Crystal & Space group & System & Theory & Lowest optical phonon at the zone centre (negative if imaginary) [cm⁻¹] \\
\hline
NaGeO$_6$I & No. 149 & - & WC & 150.4 \\
Pb$_2$Hf & No. 129 & lattice fixed to that of HfSb$_2$ & GGA-PBEsol & 34.51 \\